First-principles data

YMgGe (space group P63/mmc) by r²SCAN+D3(BJ)-ATM+SOC → cell volume 127.5 Å³, number of formula units Z 2
K2PuCl5 (space group Pnma) by r²SCAN+rVV10 → unit cell volume (Z = 4) 856.6 Å³, volume per atom 26.77 Å³
rock-salt germanium selenide by WC → volume of the unit cell (8 atoms) 178.2 Å³, volume per atom 22.27 Å³
ScInAl2N4 (space group P3m1) by DFT-PBE → unit cell volume 103.5 Å³, number of formula units Z 1, volume per atom 12.94 Å³
SrMg2Ag2 (space group I4/mmm) by DFT-r2SCAN → conventional cell volume 248.3 Å³, number of atoms in the cell 10
GaAlSe3 (space group R3c) by DFT-PBE → cell volume V (hexagonal axes, Z = 6) 649.6 Å³, volume per atom 21.65 Å³
ilmenite sodium antimonate by DFT-r2SCAN → cell volume V (hexagonal axes, 30 atoms) 387.3 Å³
K4Fe3F12 (space group C2/m) by r²SCAN+U → unit cell volume (Z = 2) 532.8 Å³
Ge3C (space group P3m1) by PET-OMAD-S (machine-learned potential) → unit cell volume 134.8 Å³, number of formula units Z 2
Au(AsF6)F (space group Imma) by DFT-r2SCAN → volume of the conventional unit cell (36 atoms) 572.8 Å³
LaNi2Ge2 (space group I4/mmm) by DFT-PBEsol → cell volume V 168.8 Å³, number of formula units Z 2
ThC (thorium monocarbide) (space group C2/m) by DFT-r2SCAN → volume of the conventional unit cell (Z = 12) 474.0 Å³